Computed values

- V-Ni-Al compound VNi$_{2}$Al$_{3}$ (P4/mmm, #123): r²SCAN 3d orbital population per V atom (occupied states) 4.0, E$_{F}$-referenced center of mass of the occupied V 3d partial DOS -1.75 eV, 3d orbital population per Ni atom (occupied states) 9.0, E$_{F}$-referenced center of mass of the occupied Ni 3d partial DOS -2.48 eV, 3p orbital population per Al atom (occupied states) 2.4, E$_{F}$-referenced center of mass of the occupied Al 3p partial DOS -4.26 eV
- lithium manganese indium fluoride LiMnInF$_{6}$ (P4$_{2}$nm, #102): r2SCAN+U 2p orbital population per F atom (occupied states) 5.7, normalized first moment of the occupied F 2p projected density of states about the VBM -4.25 eV
- FeSnSbO$_{6}$ (P$\bar{3}$1c, #163): r2SCAN+U 3d orbital population per Fe atom (occupied states) 5.6, normalized first moment of the occupied Fe 3d projected density of states about the VBM -5.97 eV, 5s orbital population per Sn atom (occupied states) 0.6, normalized first moment of the occupied Sn 5s projected density of states about the VBM -6.40 eV, 5p orbital population per Sn atom (occupied states) 0.9, normalized first moment of the occupied Sn 5p projected density of states about the VBM -3.85 eV
- La2NiTiO6 (P21/c): r2SCAN+U 3d orbital population per Ti atom (occupied states) 1.9, normalized first moment of the occupied Ti 3d projected density of states about the VBM -3.17 eV, 2p orbital population per O atom (occupied states) 4.9, normalized first moment of the occupied O 2p projected density of states about the VBM -2.27 eV